Computed values

Crystal & Functional & Remark & Result \\
\hline
Au(111) on a BaB2Se6(001) substrate & r²SCAN+rVV10 & this method failed a lab check: work of separation & work of separation 0.567 J/m² \\
hexagonal Si3N4(10-10) on an AlGaAs2(100) [zincblende (110)] substrate & r²SCAN+rVV10 & - & work of separation 1.79 J/m²; shortest distance across 1.85 Å; interface dipole 1.79 eV \\
P4/mbm V3B2(100) on P63/mmc Cr2AlC(10-10) & r²SCAN+rVV10 & - & work of separation 3.65 J/m²; shortest distance across 2.05 Å; contact potential -0.29 eV \\
cubic GaN(110) on a Ba2ZnAs2(010) substrate & r²SCAN+rVV10 & - & work of separation 0.98 J/m²; shortest distance across 2.37 Å; interface dipole 1.82 eV \\
Fm-3m GeTe(110) on Fd-3m Bi2Sn2O7(110) & r²SCAN+rVV10 & - & work of separation 0.36 J/m²; shortest distance across 1.99 Å \\
SnO2(101) on a monoclinic Ga2O3(100) substrate & r²SCAN+rVV10 & - & work of separation 1.26 J/m²; shortest distance across 1.89 Å; interface dipole 0.826 eV \\
PtCoO2(0001) on a NdZn(110) substrate & r²SCAN+rVV10 & - & work of separation 5.32 J/m²; shortest distance across 2.47 Å; contact potential 1.75 eV \\
Mo2B(001) on a GaP(110) substrate, coincidence cell 2 & r²SCAN+rVV10 & this method failed a lab check: work of separation & work of separation 3.57 J/m² \\
TiSi2(010) (Cmcm) on a FePd(100) substrate & r²SCAN+rVV10 & - & work of separation 3.81 J/m²; shortest distance across 2.33 Å; contact potential -0.314 eV \\
Ga2AsP(112) [zincblende (110)] on a BiGaO3(001) substrate & r²SCAN+rVV10 & - & work of separation 1.09 J/m²; shortest distance across 1.92 Å; interface dipole 0.288 eV \\
CdP2(100) on a GaP(110) substrate & r²SCAN+rVV10 & - & work of separation 1.04 J/m²; shortest distance across 2.43 Å; interface dipole -0.816 eV \\
P63/mmc Co(10-11) on Pnma YAlO3(110) & r²SCAN+rVV10 & this method failed a lab check: work of separation & work of separation 1.51 J/m² \\